Computed values

According to r²SCAN+rVV10, NiIn2Se4 [P1] (600 K) has a frequency below which heat is carried (50%) of 33 cm-1 and a frequency below which heat is carried (90%) of 67 cm-1.

At the r²SCAN+rVV10 with HSE06 band edges level, antisite silicon on the germanium sublattice in Cd2GeSiAs4 [I-4] (growth conditions giving the lowest defect formation energy) shows a formation energy with Fermi level in mid gap of 0.03 eV.